First-principles data

r²SCAN gives Rb3AsF6 (R3) a mean Bader charge (Rb) of 0.91 e, a mean Bader charge (As) of 2.04 e and a mean Bader charge (F) of -0.79 e.
r²SCAN+rVV10 predicts that Ba2NiAs2 (C2/m) has a mean Bader charge (Ba) of 1.25 e, a mean Bader charge (Ni) of -0.22 e and a mean Bader charge (As) of -1.14 e.
r²SCAN+rVV10 predicts that NaLiGe2Cl6 (R3) has a mean Bader charge (Na) of 0.88 e, a mean Bader charge (Li) of 0.92 e, a mean Bader charge (Ge) of 1.17 e and a mean Bader charge (Cl) of -0.69 e.
r²SCAN+rVV10 predicts that Mg(CH2N5)2·4H2O (P-1) has a mean Bader charge (Mg) of 1.77 e, a mean Bader charge (C) of 1.55 e, a mean Bader charge (O) of -1.31 e, a mean Bader charge (N) of -0.65 e and a mean Bader charge (H) of 0.57 e.